formula, symmetry, theory, average distance from the Ru site to its 8 nearest neighbors [Å]
Nb2RuMo, "C2/m, #12", DFT (r2SCAN), 2.760